DFT results

Calculations on BaCaHgBi2 (Cmc21) with r²SCAN+rVV10 yield a Ba 5d partial density of states at the Fermi level per eV per Ba atom of 0.001, a Ca 3d partial density of states at the Fermi level per eV per Ca atom of 0.001, a Hg 5d partial density of states at the Fermi level per eV per Hg atom of 0.00, a Bi 6s partial density of states at the Fermi level per eV per Bi atom of 0.00 and a Bi 6p partial density of states at the Fermi level per eV per Bi atom of 0.005.

Calculations on Pb2SnCl6 (P42/mnm) with HSE yield a computed direct gap Eg^dir of 3.27 eV, a computed electronic band gap Eg with SOC included of 2.70 eV and a computed lowest direct energy gap with spin–orbit effects of 2.70 eV.

With PET-OMAD-S+D3(BJ) (machine-learned potential), we obtain for HfZr2S2Se4 (P3m1) a minimum optical phonon frequency ω_min at the Γ point (imaginary modes negative) of 30.67 cm⁻¹.

Calculations on SrMg2F6 (P-31m) (T = 300 K) with r²SCAN yield a lattice heat conductivity of 5.4 W/m·K, a κ_lat without phonon-isotope scattering of 5.4 W/m·K, a κL at 100 nm grain size of 4.1 W/m·K, a lattice thermal diffusivity of 2.1 mm²/s, an isochoric heat capacity Cv of 2.55 MJ/(m³ K) and an anharmonic linewidth/frequency (heat-capacity-weighted, %) of 2.3.

With r²SCAN, we obtain for SrLaAl3O7 (Cmm2) (remark: signs depend on the cell's orientation) an electro-optic coefficient r51 of -0.35 pm/V, an electro-optic coefficient r23 of 0.22 pm/V, an electro-optic coefficient r33 of 0.18 pm/V, an electro-optic coefficient r42 of 0.06 pm/V and an electro-optic coefficient r13 of 0.03 pm/V.

Calculations on Sr6NiRh (C2/m) with r²SCAN+rVV10 (remark: metallic, and in good metals electrons carry most of the heat) yield a B/G ratio of 1.54, a longitudinal speed of sound of 3.03 km s⁻¹, a shear wave velocity of 1.79 km s⁻¹, an average sound velocity of 1.98 km s⁻¹, a θD of 172 K and a theoretical minimum κL of 0.31 W/m·K.

With r²SCAN, we obtain for BeHgS2 (R3m) a minimum optical phonon frequency ω_min at the Γ point (imaginary modes negative) of 55.68 cm⁻¹.

Calculations on K5AuO2I2 (Pbam) with r²SCAN+rVV10 yield an effective mass of holes in the a direction of 3.5 m0, an effective mass of holes in the c direction of 12 m0 and a hole effective mass along b of 22 m0.

With r²SCAN, we obtain for the (114) surface plane of Ti4WIr3 (I4/mmm) a surface formation energy of 2.49 J/m².

Calculations on the (10-13) surface plane of MgMnCo3Ge (P63mc) with r²SCAN+rVV10 yield a surface formation energy of 2.01 J/m².

Calculations on HfTiSi2O8 (I-4m2) (T = 600 K) with r²SCAN yield a lattice heat conductivity of 5.1 W/m·K, a κ_lat without phonon-isotope scattering of 5.2 W/m·K, a κL at 100 nm grain size of 4.3 W/m·K, a lattice thermal diffusivity of 1.5 mm²/s, an isochoric heat capacity Cv of 3.53 MJ/(m³ K) and an anharmonic linewidth/frequency (heat-capacity-weighted, %) of 3.2.

With PET-OMat-S (machine-learned potential), we obtain for MoCoGe (Pnma) a V/N of 13.5 Å³/atom.